* monoclinic InTaO4: AM05 C33 293 GPa, C44 75.0 GPa, C66 69.0 GPa
* half-Heusler TiCoSb: HSE06 hybrid DFT C33 305 GPa, C44 77.3 GPa, C66 77.3 GPa
* RbLiWO4 in I-4: DFT-LDA C33 60.52 GPa, C44 3.88 GPa, ν_VRH 0.341, polycrystalline longitudinal sound velocity 3.169 km s⁻¹, aggregate shear-wave velocity VS 1.557 km s⁻¹, Debye temperature (elastic) 204.1 K
* AlB2-type MgB2 in P6/mmm: rVV10 C33 265 GPa, C44 66.2 GPa, C66 182 GPa
* beta-Mo2N: r2SCANh C33 428 GPa, C44 49.9 GPa, C66 170 GPa
* LuAlSi2 in P-3m1: r2SCAN meta-GGA C33 123.6 GPa, C44 53.23 GPa, ν_VRH 0.294, polycrystalline longitudinal sound velocity 5.006 km s⁻¹, aggregate shear-wave velocity VS 2.705 km s⁻¹, Debye temperature (elastic) 338.8 K
* ferroselite (FeSe2): r2SCAN+rVV10 C33 254 GPa, C44 80.2 GPa, C66 122 GPa
* tetragonal LaSnN in P4/nmm: HSE06 hybrid DFT C33 35.84 GPa, C44 0.67 GPa, ν_VRH 0.402